Computed values

| formula | symmetry | method | volume [Å³/atom] |
|---|---|---|---|
| CaMgCoGa2 | P4/mmm | PBEsol | 19.5 |
| TiZnSb₂O₆ | P1̄, triclinic | r2SCAN+rVV10 | 13.5 |